DFT results

Cu2MgSiTe4 (I-42m), pair: Cu Mg by a learned potential, in random cells that it relaxed and DFT didn't => E_ord (MLIP) 23 meV per atom